Formula & Space group & Theory & Result \\
\hline
triclinic Ba$_2$C$_4$N$_4$O$_4$ & P$\bar{1}$, #2 & r²SCAN & per-axis rms displacement of Ba atoms from equilibrium at 298 K 0.108 angstrom; per-axis rms displacement of C atoms from equilibrium at 298 K 0.107 angstrom; per-axis rms displacement of O atoms from equilibrium at 298 K 0.129 angstrom; per-axis rms displacement of N atoms from equilibrium at 298 K 0.121 angstrom \\
Hf(SO4)2 & Pnma & r²SCAN & per-axis rms displacement of Hf atoms from equilibrium at 298 K 0.066 angstrom; per-axis rms displacement of S atoms from equilibrium at 298 K 0.070 angstrom; per-axis rms displacement of O atoms from equilibrium at 298 K 0.112 angstrom \\
NaScCl4 & Pbcn & r2SCAN+rVV10 & per-axis rms displacement of Na atoms from equilibrium at 298 K 0.162 angstrom; per-axis rms displacement of Sc atoms from equilibrium at 298 K 0.127 angstrom; per-axis rms displacement of Cl atoms from equilibrium at 298 K 0.155 angstrom \\
normal spinel lithium tetrachlorozincate & - & r²SCAN & per-axis rms displacement of Li atoms from equilibrium at 298 K 0.175 angstrom; per-axis rms displacement of Zn atoms from equilibrium at 298 K 0.120 angstrom; per-axis rms displacement of Cl atoms from equilibrium at 298 K 0.124 angstrom \\